First-principles data

We ran a learned potential, harmonic, at constant volume, without any electrons' part, on a structure that the potential relaxed and DFT didn't on YFeF5 [C2/c] and found that its MLIP harmonic C_V(298 K) is 149.8 J/(mol K).

We ran DFT-r2SCAN on Y3In5 [Cmmm] and found that its energy above the convex hull is 64 meV/atom, its E_coh is 3.60 eV atom⁻¹, its DOS at E_F is 0.44 per eV per atom, its γ_band is 8.40 mJ/(mol K²) and its ρ is 6.81 g cm⁻³.

When Pd2Pt8In [C2/m] is calculated with DFT-r2SCAN, the energy above the convex hull is 24 meV/atom, the E_coh is 5.26 eV atom⁻¹, the DOS at E_F is 1.22 per eV per atom, the γ_band is 31.8 mJ/(mol K²), the ρ is 18.34 g cm⁻³ and the heat of formation with spin-orbit effects included is -0.154 eV atom⁻¹.

When Y2Cr2C3(010) surface [C2/m] (6.7 Å film) is calculated with PBEsol+DMFT, the electronic specific heat coefficient is 15.267 mJ/(mol K²).

When Ni2TiIn [Fm-3m] is calculated with DFT-r2SCAN, the energy above the convex hull is 22 meV/atom, the E_coh is 4.47 eV atom⁻¹, the DOS at E_F is 0.87 per eV per atom, the γ_band is 8.16 mJ/(mol K²) and the ρ is 8.33 g cm⁻³.

When BaAgSnTe3 [P21/m] is calculated with r2SCAN+rVV10, the energy above the convex hull is 56 meV/atom, the E_coh is 3.52 eV atom⁻¹, the DOS at E_F is 0.41 per eV per atom, the γ_band is 5.82 mJ/(mol K²), the ρ is 6.31 g cm⁻³ and the heat of formation with spin-orbit effects included is -0.785 eV atom⁻¹.

We ran DFT-r2SCAN on NbGa2Al [I4/mmm] and found that its energy above the convex hull is 51 meV/atom, its E_coh is 4.30 eV atom⁻¹, its DOS at E_F is 0.14 per eV per atom, its γ_band is 1.32 mJ/(mol K²) and its ρ is 6.93 g cm⁻³.

When Hf6GaSn [Pm-3] is calculated with DFT-r2SCAN, the energy above the convex hull is 113 meV/atom, the E_coh is 5.75 eV atom⁻¹, the DOS at E_F is 0.86 per eV per atom, the γ_band is 16.24 mJ/(mol K²), the ρ is 12.53 g cm⁻³ and the heat of formation with spin-orbit effects included is -0.215 eV atom⁻¹.

We ran r2SCAN, harmonic, at constant volume on Ta2V3Ge [P63/mmc] and found that its r²SCAN-calculated harmonic lattice heat capacity C_v at 298 K is 138.6 J/(mol K).

When ZrMoSi [Pnma] is calculated with DFT-PBEsol, the lowest zone-center optical phonon frequency (negative if imaginary) is 130.8 1/cm, the isotropically averaged linear thermal expansion coefficient (TEC) at 300 K is 6.080 ppm/°C, the Gruneisen gamma at 300 K is 1.547, the molar heat capacity at constant pressure and 300 K is 67.80 J/(mol K) and the 298.15 K entropy is 75.81 J/(mol K).

We ran DFT-r2SCAN on α-terbium(III) sulfide (Tb2S3) and found that its lattice vibrational entropy at 50 K is 15.5 J/(mol K), its lattice vibrational entropy at 100 K is 50.5 J/(mol K), its lattice vibrational entropy at 200 K is 113.0 J/(mol K), its lattice vibrational entropy at 298 K is 157.5 J/(mol K), its lattice vibrational entropy at 600 K is 241.0 J/(mol K) and its lattice vibrational entropy at 1000 K is 303.5 J/(mol K).

When Pb2(C2O4)Cl2 [C2/m] is calculated with DFT-r2SCAN, the lattice vibrational entropy at 50 K is 46 J/(mol K), the lattice vibrational entropy at 100 K is 112 J/(mol K), the lattice vibrational entropy at 200 K is 209 J/(mol K), the lattice vibrational entropy at 298 K is 278 J/(mol K), the lattice vibrational entropy at 600 K is 418 J/(mol K) and the lattice vibrational entropy at 1000 K is 533 J/(mol K).

In the lab, MgSO3·6H2O (R3) shows a standard entropy of 351 J/(mol K) for MgSO3(H2O)6 (trigonal, 298 K). When MgSO3·6H2O [R3] is calculated with r2SCAN+rVV10, the lattice vibrational entropy at 50 K is 28 J/(mol K), the lattice vibrational entropy at 100 K is 80 J/(mol K), the lattice vibrational entropy at 200 K is 191 J/(mol K), the lattice vibrational entropy at 298 K is 285 J/(mol K), the lattice vibrational entropy at 600 K is 520 J/(mol K) and the lattice vibrational entropy at 1000 K is 734 J/(mol K).

We ran DFT-r2SCAN on Hf2IrAu3 [P4mm] and found that its energy above the convex hull is 12 meV/atom, its E_coh is 5.70 eV atom⁻¹, its DOS at E_F is 0.43 per eV per atom, its γ_band is 6.06 mJ/(mol K²), its ρ is 17.65 g cm⁻³ and its heat of formation with spin-orbit effects included is -0.702 eV atom⁻¹.

When ZrAuGa [F-43m] is calculated with DFT-r2SCAN, the lowest zone-center optical phonon frequency (negative if imaginary) is 165.4 1/cm, the isotropically averaged linear thermal expansion coefficient (TEC) at 300 K is 8.001 ppm/°C, the Gruneisen gamma at 300 K is 1.614, the molar heat capacity at constant pressure and 300 K is 72.15 J/(mol K) and the 298.15 K entropy is 106.41 J/(mol K).

When AgInSeS [I212121] is calculated with r2SCAN+rVV10, the lattice vibrational entropy at 50 K is 36.0 J/(mol K), the lattice vibrational entropy at 100 K is 74.0 J/(mol K), the lattice vibrational entropy at 200 K is 128.8 J/(mol K), the lattice vibrational entropy at 298 K is 165.2 J/(mol K), the lattice vibrational entropy at 600 K is 232.8 J/(mol K) and the lattice vibrational entropy at 1000 K is 283.6 J/(mol K).